Simulation summary

| formula | space group | functional | result |
|---|---|---|---|
| HgIBr | Pmmn | r2SCAN+D4 | unit cell volume (6 atoms) 223.0 Å³ |
| W5Mo | No. 164 | SevenNet-0 (machine-learned potential) | unit cell volume (Z = 1) 97.02 Å³ |
| TaTiSi3C5 | No. 8 | r²SCAN | unit cell volume (Z = 2) 232.8 Å³ |
| TmGaO3 | P63cm | r²SCAN | unit cell volume (30 atoms) 355.2 Å³ |
| LiNpS2 | No. 141 | r²SCAN | unit cell volume 354.7 Å³; number of formula units Z 4 |
| Cd3Be2STe4 | No. 8 | PET-OMAD-S (machine-learned potential) | unit cell volume 536.8 Å³; number of atoms in the cell 20 |
| Ge2ZrTiO6 | R3m | GGA-PBE | unit cell volume (hexagonal axes) 409.9 Å³; number of atoms in the cell 30 |
| barium dicarbide | No. 15 | r2SCAN+rVV10 | unit cell volume (12 atoms) 275.3 Å³ |
| LiCuI2 | No. 123 | SevenNet-l3i5 (machine-learned potential) | unit cell volume (Z = 1) 100.4 Å³ |
| KP6 | Pm-3m | HSE | unit cell volume 232.9 Å³; number of atoms in the cell 7; volume per atom 33.27 Å³ |
| PdPtBi2 | No. 164 | r²SCAN | unit cell volume (Z = 1) 91.54 Å³ |
| BaAlBr6 | No. 225 | GGA-PBEsol | unit cell volume (32 atoms) 1418 Å³ |
| ordered In0.75Ga0.25N | No. 6 | LDA | unit cell volume (8 atoms) 113.5 Å³ |
| Ba4CuAgAu2O8 | No. 139 | GGA-PBEsol | unit cell volume 553.4 Å³; number of atoms in the cell 32; volume per atom 17.29 Å³ |
| ZrSiC2 | No. 156 | SOGGA11 | unit cell volume 52.98 Å³; number of formula units Z 1 |
| CrPd5Ru3 | No. 44 | MACE-MPA-0 (machine-learned potential) | unit cell volume (18 atoms) 261.3 Å³ |
| K2NaNbO4 | No. 82 | r²SCAN | unit cell volume (16 atoms) 286.6 Å³ |
| KBaCu2Te4 | No. 107 | GGA-PBEsol | unit cell volume (Z = 2) 450.1 Å³ |
| In6Ga2Te5SeS2 | No. 8 | rev-vdW-DF2 | unit cell volume 1011 Å³; number of formula units Z 2 |
| CdFe2S4 | No. 121 | r²SCAN | unit cell volume 309.0 Å³; number of formula units Z 2 |
| CdInPS | No. 160 | GGA-PBEsol | unit cell volume (hexagonal axes) 301.6 Å³; number of formula units Z 3 |
| SbVO4 | No. 88 | PET-MAD-S 1.6 (machine-learned potential) | unit cell volume 286.7 Å³; number of atoms in the cell 24; volume per atom 11.94 Å³ |
| GdPtIn2 | No. 63 | r²SCAN | unit cell volume (16 atoms) 356.5 Å³ |
| orthorhombic iron disulphide | - | LDA | unit cell volume (6 atoms) 76.80 Å³ |